First-principles data

PtSe2 (space group R-3m, No. 166) / HSE06 with spin–orbit coupling / intrinsic conductivity per unit relaxation time (σ/τ) at T = 600 K: 0.011 ×10¹⁸ per Ω m s / intrinsic conductivity per unit relaxation time (σ/τ) at T = 900 K: 0.22 ×10¹⁸ per Ω m s